{"formula": "HfTi2Mo3C6", "sg": "P63/mcm", "xc": "DFT-r2SCAN", "formation energy [eV atom⁻¹]": -0.6}
{"formula": "CaV2O4", "sg": "R3m", "xc": "r²SCAN+U", "formation energy [eV atom⁻¹]": -2.7}
{"formula": "Al4NP2Bi", "sg": "Pmm2", "xc": "DFT-HSE06", "formation energy [eV atom⁻¹]": -0.4}
{"formula": "AlNbReO6", "sg": "Cmmm", "xc": "DFT-r2SCAN", "formation energy [eV atom⁻¹]": -2.5}
{"formula": "rock-salt lanthanum antimonide", "xc": "DFT-HSE06", "formation energy [eV atom⁻¹]": -1.5, "observed": "formation enthalpy = -70.8 kcal/mol (NaCl type)"}
{"formula": "C14 TiCr2", "xc": "BLYP", "formation energy [eV atom⁻¹]": -0.1}
{"formula": "ordered Sn0.75Ge0.25Te", "sg": "Pm", "xc": "rVV10", "formation energy [eV atom⁻¹]": -0.2}
{"formula": "kesterite copper cadmium germanium sulfide", "xc": "LAK", "remark": "doubtful: it includes the strain energy of another functional's geometry", "formation energy [eV atom⁻¹]": -0.6}
{"formula": "gillespite (BaFeSi4O10)", "xc": "vdW-DF2", "formation energy [eV atom⁻¹]": -2.8}
{"formula": "Sb2S3 (antimony(III) sulfide)", "sg": "R-3m", "xc": "HSE06+D3", "formation energy [eV atom⁻¹]": -0.2, "observed": "Sb2S3 (violet): formation enthalpy = -33.9 kcal/mol, or -0.294 eV/atom"}
{"formula": "ordered Mg0.125Zn0.875O", "sg": "Cm", "xc": "SevenNet-l3i5 (machine-learned potential)", "formation energy [eV atom⁻¹]": -1.6}
{"formula": "AgNb14O36", "sg": "Immm", "xc": "DFT-r2SCAN", "formation energy [eV atom⁻¹]": -2.8}
{"formula": "Nb3TiC2Ge2", "sg": "P3m1", "xc": "rMS-RPBEl", "formation energy [eV atom⁻¹]": -0.7}
{"formula": "ScZnIn2", "sg": "P4/mmm", "xc": "DFT-PBEsol", "formation energy [eV atom⁻¹]": -0.4}
{"formula": "Ag6Ge2SiS9", "sg": "Cc", "xc": "r²SCAN+rVV10", "formation energy [eV atom⁻¹]": -0.3}
{"formula": "LiMnIrH6", "sg": "F-43m", "xc": "DFT-r2SCAN", "formation energy [eV atom⁻¹]": -0.3}
{"formula": "Hf2ZrVN4", "sg": "Pmm2", "xc": "TM", "formation energy [eV atom⁻¹]": -1.6}
{"formula": "MgTaCoB6", "sg": "Pmma", "xc": "DFT-r2SCAN", "formation energy [eV atom⁻¹]": -0.4}
{"formula": "Na2NpHfN4", "sg": "P2/m", "xc": "DFT-r2SCAN", "formation energy [eV atom⁻¹]": -1.2}
{"formula": "γ-cuprous iodide", "xc": "DFT-HSE06", "formation energy [eV atom⁻¹]": -0.4, "observed": "formation enthalpy = -16.4 kcal/mol (298 K)"}
{"formula": "NbVPt3Zn", "sg": "I4/mmm", "xc": "DFT-r2SCAN", "formation energy [eV atom⁻¹]": -0.7}
{"formula": "RbCaUCl6", "sg": "P-31c", "xc": "r²SCAN+U", "formation energy [eV atom⁻¹]": -2.4}
{"formula": "FrCm2Cl8", "sg": "Cmmm", "xc": "r²SCAN+rVV10", "formation energy [eV atom⁻¹]": -2.4}
{"formula": "Cd4LaY", "sg": "F-43m", "xc": "DFT-PBEsol", "formation energy [eV atom⁻¹]": -0.3}